Simulation summary

Compound; Space group; Theory; Result
fluorite-type PtGa2; -; r2SCAN; "volume of the conventional unit cell 209.2 Å³; number of atoms in the cell 12"
hcp Hf; P63/mmc; RPBE; "unit cell volume 46.28 Å³; number of atoms in the cell 2; volume per atom 23.14 Å³"
TiMo3Si2; Fmm2; PET-MAD-S 1.6 (machine-learned potential); "unit cell volume (24 atoms) 349.0 Å³; volume per atom 14.54 Å³"
RbBiTe2; R-3m; PET-OMAD-S (machine-learned potential); unit cell volume (hexagonal axes, 12 atoms) 454.6 Å³
InSb3O6; P21; r2SCAN+rVV10; "volume of the unit cell 336.4 Å³; number of formula units Z 2"
Zn3Sn3Se4Te2; C2/m; r2SCAN; "volume of the unit cell (24 atoms) 605.3 Å³; volume per atom 25.22 Å³"
HfIrH3; Cmcm; r2SCAN; conventional cell volume (Z = 4) 174.8 Å³
Be2CoO3F; R-3c; PBE+U; "volume of the conventional unit cell (hexagonal axes, Z = 6) 522.5 Å³; volume per atom 12.44 Å³"
Au4Ag; I4/m; SOGGA; "unit cell volume (10 atoms) 166.4 Å³; volume per atom 16.64 Å³"
YGeS; P4/nmm; r2SCAN; "cell volume 125.6 Å³; number of atoms in the cell 6"
NaPbI3; Pm-3m; LDA; "cell volume V (5 atoms) 228.5 Å³; volume per atom 45.69 Å³"
Au3PdSn3; R-3; r2SCAN; "cell volume (hexagonal axes, 42 atoms) 956.2 Å³; volume per atom 22.77 Å³"
Hf3AuN; Pm-3m; optB86b-vdW; "unit cell volume 83.82 Å³; number of formula units Z 1"
Sb2SSe2; C2/m; HSE06+D3(BJ); unit-cell volume (10 atoms) 245.6 Å³
Hf2Co17; R-3m; r2SCAN; "cell volume (hexagonal axes) 681.1 Å³; number of atoms in the cell 57"
(CH3NH3)2CdBr4; Cmce; HSE06+D3; conventional cell volume (84 atoms) 1193 Å³
TlGaO3; R-3; r2SCAN; "unit cell volume (hexagonal axes, 30 atoms) 355.8 Å³; volume per atom 11.86 Å³"
PbCaRu2O6; I-42m; PBE; cell volume (Z = 2) 243.4 Å³
carlinite (thallium(I) sulfide); -; PBE+D3; "cell volume (hexagonal axes) 2377 Å³; number of atoms in the cell 81"
WV2S2Se4; Cm; r2SCAN+D3(BJ); "volume of the conventional unit cell 342.5 Å³; number of atoms in the cell 18; volume per atom 19.03 Å³"
dicesium trisulfide; Cmc21; r2SCAN; "unit-cell volume 703.7 Å³; number of atoms in the cell 20"
SrMgZn2; R-3m; LDA; "unit cell volume (hexagonal axes) 281.5 Å³; number of atoms in the cell 12"
CaInAlF6; P312; optPBE-vdW; "unit-cell volume 156.4 Å³; number of formula units Z 1"
IrRhAl2; P4/mmm; PBE; "volume of the unit cell 54.51 Å³; number of formula units Z 1"